Computed values

| crystal | symmetry | case | functional | surface ionisation energy [eV] |
|---|---|---|---|---|
| PbPtF6(10-10) surface | R-3m | outermost layer F, subsurface 2 F and PbPt, from the bulk band edges | HSE06 | 9.55 |